1. Cs2Na2Tc2O3(PO4)2 (space group P6_3/m): HSE06 magnetic moment 0.00 μB per formula unit
2. CoPt2 (space group I4/mmm): LDA magnetic moment 2.50 μB per formula unit
3. Bi2Te (space group P-3m1): HSE06 magnetic moment 0.00 μB per formula unit
4. Cs6Mn2O5 (space group P4_2/mnm): r2SCAN magnetic moment 0.00 μB per formula unit
5. CsCdAl2As3 (space group P4_2/mmc): r2SCAN magnetic moment 0.00 μB per formula unit
6. Rb3CuS2 (space group R-3c): r²SCAN+rVV10 magnetic moment 0.00 μB per formula unit
7. Ba2RuNbO6 (space group Fm-3m): PBEsol magnetic moment 0.99 μB per formula unit
8. Ba8V7O22 (space group R-3m): r2SCAN magnetic moment 1.00 μB per formula unit